Calculated properties

crystal	space group	case	method	remark	result
CaCoZnP	P4/nmm	-	r²SCAN	-	Re(ε) at 633 nm -8.3; optical dielectric constant (imaginary part, 633 nm) 9.9
CsKIn₂Cl₆	R3	-	r²SCAN	-	relative permittivity εr (electronic contribution, averaged over directions) 3.292; long-wavelength index of refraction (isotropic average) 1.815
YCu₂Ge₂	I4/mmm	-	r²SCAN	-	mean atoms-in-molecules (AIM) basin volume for Y 15.7 Å3; mean atoms-in-molecules (AIM) basin volume for Cu 14.2 Å3; mean atoms-in-molecules (AIM) basin volume for Ge 19.7 Å3
cubic lead selenide (100)/cubic zinc selenide (110) stack	-	-	r2SCAN+rVV10 with HSE06 band edges	-	ΔEv (PbSe relative to ZnSe) 1.06 eV; ΔEc (PbSe relative to ZnSe) -0.968 eV
a-HfO₂-SrO-Sc₂O₃ (32.8 mol% SrO and 9.3 mol% Sc₂O₃, balance HfO₂)	-	-	r2SCAN+rVV10	a learned potential made the glass	density ρ 7.02 g/cm3
SrIn₁₂Bi₆	R-3	-	r2SCAN+rVV10	-	principal EFG component Vzz at the Sr site -1.90 ×10²¹ V/m²; quadrupole asymmetry parameter for strontium 0.00; modulus of the strontium nuclear quadrupole coupling e²Qq/h 14.0 MHz; maximum strontium nuclear quadrupole resonance (NQR) frequency 2.33 MHz; principal EFG component Vzz at the Bi site 26.3 ×10²¹ V/m²; quadrupole asymmetry parameter for bismuth 0.49
Ti2Co2Ag	P4/mbm	-	PBEsol	-	formation energy -0.3 eV/atom
Sr₂Ca₂Ag₁₅	R-3m	-	r²SCAN	-	ρλ along the worst axis 17.1 ×10⁻¹⁶ Ω m²
CuC10N2H8I2Cl2	P-1	-	r2SCAN+rVV10 shifted to the HSE06 gap	-	direct absorption onset at α = 1 μm⁻¹ 3.08 eV; calculated absorption onset relative to the band gap 0.00 eV; direct absorption onset at α = 10 μm⁻¹ 4.85 eV; α_dir(589 nm) 0.00 per μm; limiting efficiency of a 0.5-micrometre-thick solar cell based on the direct absorption spectrum 1.5 %
La₂Co₃Ga	Fmmm	-	r²SCAN	-	NN Co–Co separation 2.24 Å; first-neighbor distance r(Co–Ga) 2.46 Å; first-neighbor distance r(La–Co) 3.08 Å; first-neighbor distance r(La–Ga) 3.20 Å
alpha-Si₃N₄	P31c	interstitial Cr	r2SCAN with HSE06 band edges	further charges may be stable	ZPL energy for electron capture by the +2 charge state 4.08 eV; Franck–Condon relaxation energy on electron trapping by the +2 charge state 1.03 eV; average phonon energy for electron capture in charge state +2 64 meV; S (Huang–Rhys, lower bound) for e⁻ capture at q = +2 16.1; classical energy barrier to non-radiative electron capture by the defect in charge state +2 2.25 eV; peak emission energy Eem for electron capture at charge +2 (if radiative) 3.04 eV
Ba₃U₂NpO₉	C2/m	-	HSE06	-	calculated minimum direct energy gap 2.19 eV